Calculated properties

According to optB88-vdW, ZrAlSe (space group No. 129) has a volume of the conventional unit cell of 120.2 Å³ and a number of atoms in the cell of 6.

According to r2SCAN+D4, sulvanite-type copper tantalum telluride has a cell volume (8 atoms) of 207.4 Å³ and a volume per atom of 25.92 Å³.

According to r2SCAN, ScTi₉N₉ (space group No. 2) has a unit cell volume (19 atoms) of 192.5 Å³.

At the LDA level, Zr₂Pt₂SiGe₃ (space group No. 25) shows a cell volume V of 132.2 Å³ and a number of formula units Z of 1.